Computed values

Q: What does PBEsol give for GaInMg₅Ca (No. 15) (remark: without LO-TO splitting)?
A: The highest-frequency Γ mode without LO–TO splitting is 271 cm⁻¹.

Q: What does HSE06 give for HgCdS₂ (No. 160) (at 3 GPa) (remark: without LO-TO splitting)?
A: The highest-frequency Γ mode without LO–TO splitting is 313 cm⁻¹.

Task: estimate the AM05 result for AgNaTe (No. 216) (remark: without LO-TO splitting).
Answer: highest-frequency Γ mode without LO–TO splitting 190 cm⁻¹

Task: estimate the EAM (force field) result for Au₂Ta (No. 71) (remark: doubtful: it relaxed to a cell whose proportions differ from the given one's by over 8%; without LO-TO splitting).
Answer: highest-frequency Γ mode without LO–TO splitting 101 cm⁻¹